Computed values

| compound | symmetry | method | result |
|---|---|---|---|
| Ba2SrB18 | P4/mmm, No. 123 | r2SCAN | volume of the unit cell (Z = 1) 228.9 Å³; volume per atom 10.90 Å³ |
| MgZnY | P-62m, No. 189 | revTPSS | unit cell volume (9 atoms) 204.9 Å³ |
| MgCuAgI4 | C2, No. 5 | r2SCAN | cell volume 492.5 Å³; number of formula units Z 2; volume per atom 35.18 Å³ |
| Cd3TeS2 | C2, No. 5 | optB88-vdW | unit cell volume (Z = 4) 618.9 Å³ |
| Al7P3AsSb3 | R3m | PBEsol | cell volume V (hexagonal axes, Z = 3) 1021 Å³ |
| MgY3Si2 | P4/mmm, No. 123 | r2SCAN | volume of the conventional unit cell 141.6 Å³; number of atoms in the cell 6; volume per atom 23.60 Å³ |
| Al2NP | Pmn21, No. 31 | r2SCAN | cell volume V (Z = 2) 116.9 Å³ |
| Ge2Sc2Te5 | P-3m1, No. 164 | rev-vdW-DF2 | cell volume V 256.8 Å³; number of atoms in the cell 9 |